## InSe(0001) [P-6m2] covered by Zn3Mo2O9(001)
r2SCAN+rVV10 with HSE06 band edges results
band offset VBM(Zn3Mo2O9) − VBM(InSe): -1.48 eV
band offset CBM(Zn3Mo2O9) − CBM(InSe): 1.83 eV

## hexagonal CuAlO2(10-10) covered by cubic GeTe(100)
r2SCAN+rVV10 with HSE06 band edges results
band offset VBM(GeTe) − VBM(CuAlO2): 1.83 eV
band offset CBM(GeTe) − CBM(CuAlO2): -1.40 eV

## LiZnN(100) covered by NaI(100)
r2SCAN+rVV10 with HSE06 band edges results
band offset VBM(NaI) − VBM(LiZnN): -1.72 eV
band offset CBM(NaI) − CBM(LiZnN): 0.84 eV

## I-42d CuInS2(110) on Fd-3m Si(110)
r2SCAN+rVV10 results
band offset VBM(CuInS2) − VBM(Si): -0.17 eV
experiment: the interface of Si with CuInS2: valence band offset 0.08 eV (in size, core-level XPS)

## Pca21 HfO2(110) on F-43m BN(110)
r2SCAN+rVV10 with HSE06 band edges results
band offset VBM(HfO2) − VBM(BN): -2.35 eV
band offset CBM(HfO2) − CBM(BN): -2.10 eV

## ZnCN2(110) covered by hexagonal CdS(11-20)
r2SCAN+rVV10 with HSE06 band edges results
band offset VBM(CdS) − VBM(ZnCN2): 0.634 eV
band offset CBM(CdS) − CBM(ZnCN2): -2.09 eV

## P21/c NdCuS2(001) on I41/amd LuVO4(100)
r2SCAN+rVV10 with HSE06 band edges results
remark: 4f levels left out
band offset VBM(NdCuS2) − VBM(LuVO4): 3.30 eV
band offset CBM(NdCuS2) − CBM(LuVO4): 0.95 eV

## RbTmO2(0001) covered by cubic CdS(110)
r2SCAN+rVV10 with HSE06 band edges results
remark: 4f levels left out
band offset VBM(CdS) − VBM(RbTmO2): -1.51 eV
band offset CBM(CdS) − CBM(RbTmO2): -4.52 eV

## ZnO(11-20) covered by t-HfO2(100), coincidence cell 2
r2SCAN+rVV10 with HSE06 band edges results
band offset VBM(HfO2) − VBM(ZnO): -0.423 eV
band offset CBM(HfO2) − CBM(ZnO): 3.36 eV
experiment: the interface of ZnO with HfO2: conduction band offset 2.29 eV (HfO2's edge is the higher)

## P-43m Cu3TaSe4(110) on R-3m Ba3V2O8(01-12)
r2SCAN+rVV10 with HSE06 band edges results
band offset VBM(Cu3TaSe4) − VBM(Ba3V2O8): 2.21 eV
band offset CBM(Cu3TaSe4) − CBM(Ba3V2O8): -0.73 eV

## SrBi2O4(100) covered by CaF2(110)
r2SCAN+rVV10 with HSE06 band edges results
band offset VBM(CaF2) − VBM(SrBi2O4): -3.14 eV
band offset CBM(CaF2) − CBM(SrBi2O4): 2.82 eV

## GaP(100) covered by ZnGeN2(010)
r2SCAN+rVV10 with HSE06 band edges results
band offset VBM(ZnGeN2) − VBM(GaP): -0.958 eV
band offset CBM(ZnGeN2) − CBM(GaP): 0.0940 eV

## ScAlN2(010) [wurtzite (10-10)] covered by cubic GaN(100)
r2SCAN+rVV10 with HSE06 band edges results
band offset VBM(GaN) − VBM(ScAlN2): 0.75 eV
band offset CBM(GaN) − CBM(ScAlN2): -0.45 eV

## F-43m CuBr(110) on P-4m2 AlGaAs2(100) [zincblende (110)], fit 3
HSE results
remark: this method missed its lab check
band offset VBM(CuBr) − VBM(AlGaAs2): -0.49 eV
band offset CBM(CuBr) − CBM(AlGaAs2): -0.08 eV

## P4/nmm BaZrN2(001) on P63/mmc WSe2(0001)
r2SCAN+rVV10 with HSE06 band edges results
band offset VBM(BaZrN2) − VBM(WSe2): 0.826 eV
band offset CBM(BaZrN2) − CBM(WSe2): 1.39 eV

## LaSF(001) covered by Rb2Se(111)
r2SCAN+rVV10 with HSE06 band edges results
band offset VBM(Rb2Se) − VBM(LaSF): 2.22 eV
band offset CBM(Rb2Se) − CBM(LaSF): 2.50 eV

## LaCrO3(001) covered by InAs(110)
r2SCAN+rVV10 with HSE06 band edges results
band offset VBM(InAs) − VBM(LaCrO3): 1.71 eV
band offset CBM(InAs) − CBM(LaCrO3): -2.40 eV

## trigonal La2O3(0001) covered by Na3Sb(0001)
r2SCAN+rVV10 with HSE06 band edges results
band offset VBM(Na3Sb) − VBM(La2O3): 3.00 eV
band offset CBM(Na3Sb) − CBM(La2O3): -1.39 eV

## Fm-3m CaS(100) on Pnma SrHfO3(010)
r2SCAN+rVV10 with HSE06 band edges results
band offset VBM(CaS) − VBM(SrHfO3): 1.87 eV
band offset CBM(CaS) − CBM(SrHfO3): -0.480 eV

## SrTiO3(110) covered by CdZnTe2(100) [zincblende (110)]
r2SCAN+rVV10 with HSE06 band edges results
band offset VBM(CdZnTe2) − VBM(SrTiO3): 2.37 eV
band offset CBM(CdZnTe2) − CBM(SrTiO3): 0.56 eV

## hexagonal Si3N4(10-10) covered by CrSBr(001)
r2SCAN+rVV10 with HSE06 band edges results
band offset VBM(CrSBr) − VBM(Si3N4): 0.71 eV
band offset CBM(CrSBr) − CBM(Si3N4): -3.35 eV

## LiO(10-12) covered by PbSe(100)
r2SCAN+rVV10 with HSE06 band edges results
band offset VBM(PbSe) − VBM(LiO): 2.13 eV

## NaTmS2(0001) covered by CdCl2(0001)
r2SCAN+rVV10 with HSE06 band edges results
remark: 4f levels left out
band offset VBM(CdCl2) − VBM(NaTmS2): -4.36 eV
band offset CBM(CdCl2) − CBM(NaTmS2): -2.67 eV

## AlN(10-10) covered by Cs2P3(001)
r2SCAN+rVV10 with HSE06 band edges results
band offset VBM(Cs2P3) − VBM(AlN): 4.10 eV
band offset CBM(Cs2P3) − CBM(AlN): -0.156 eV